Computed values

GFN1-xTB (tight binding) predicts that GeSi7 in Pm has a unit cell volume of 178.4 Å³ and a number of formula units Z of 1.

PBEsol predicts that Cu2InAlS2Se2 in C2 has a volume of the conventional unit cell (16 atoms) of 334.8 Å³ and a volume per atom of 20.92 Å³.

rVV10 gives C14H14N4O6 in P-1 a cell volume V of 334.5 Å³, a number of atoms in the cell of 38 and a volume per atom of 8.804 Å³.

PBEsol predicts that RuCu2Al6 in I4/mmm has a volume of the unit cell of 289.1 Å³ and a number of formula units Z of 2.

PBEsol predicts that AgBiSCl2 in Cmcm has a cell volume of 464.9 Å³ and a number of atoms in the cell of 20.

r2SCAN+rVV10 gives AgSbSe3 in Pnma a unit-cell volume (20 atoms) of 512.6 Å³.

r2SCAN+rVV10 gives ScAlN2 in P3m1 a unit cell volume (4 atoms) of 44.88 Å³.

r2SCAN predicts that CsCuO in I4/mmm has a unit cell volume (Z = 8) of 587.5 Å³.

SevenNet-0 (machine-learned potential) gives Sr2BaGa in P4mm a unit-cell volume of 174.1 Å³ and a number of atoms in the cell of 4.

r2SCANh gives Bi2Fe2O5(OH)2 in Cc a unit cell volume of 633.9 Å³ and a number of formula units Z of 4.

LDA predicts that ZnSnS2 in P4mm has a unit cell volume (Z = 1) of 84.03 Å³.

r2SCAN gives Nb6PtCd in Pm-3 a unit cell volume of 142.4 Å³, a number of atoms in the cell of 8 and a volume per atom of 17.80 Å³.